DFT results

Formula	Symmetry	Functional	Result
SrCdPF	P4/nmm, #129	r2SCAN+rVV10	volume of the conventional unit cell 159.0 Å³; number of formula units Z 2
VCoAs	Pnma, #62	DFT (r2SCAN)	cell volume (12 atoms) 154.4 Å³
NaAg3ZrS4	P-43m	hybrid DFT (HSE06)	cell volume (9 atoms) 232.7 Å³
InGa₃N₃As	P3m1, #156	DFT (PBEsol)	unit cell volume 118.8 Å³; number of formula units Z 1
Ga₂AlPN₂	Imm2, #44	DFT (PBEsol)	unit cell volume (12 atoms) 165.0 Å³
PdPt₃In₄	Im3̄m, #229	HISS+SOC	unit cell volume 278.0 Å³; number of formula units Z 2
CsNa₂BiSe₄	I4̄2m, #121	SCAN+rVV10	volume of the unit cell 537.3 Å³; number of atoms in the cell 16
RuNbO₄	I4₁md, #109	DFT (r2SCAN)	cell volume V (24 atoms) 268.3 Å³
YScAgCu	P4mm, #99	DFT (PBEsol)	unit cell volume 78.52 Å³; number of atoms in the cell 4; volume per atom 19.63 Å³
InGa₅As₅Sb	P3m1, #156	HISS	volume of the conventional unit cell (12 atoms) 291.4 Å³; volume per atom 24.28 Å³
Nb₆Cu₃Ag	Amm2, #38	DFT (PBEsol)	unit cell volume (Z = 2) 315.9 Å³
Ti₄Os₅Ge	R3̄m, #166	DFT (r2SCAN)	conventional cell volume (hexagonal axes) 432.9 Å³; number of atoms in the cell 30
Cu₂ZnGeTe₄	C2, #5	DFT (PBEsol)	unit cell volume (Z = 2) 427.5 Å³
La₂Cs₂SeSTe₂	Pm, #6	r2SCAN+D4	unit-cell volume 308.6 Å³; number of formula units Z 1; volume per atom 38.58 Å³
Li₂TmZn₄	P6₃/mmc, #194	DFT (r2SCAN)	unit-cell volume 234.4 Å³; number of formula units Z 2; volume per atom 16.74 Å³
Zn₂TeSe	P3m1, #156	r2SCAN+rVV10	volume of the conventional unit cell (4 atoms) 101.0 Å³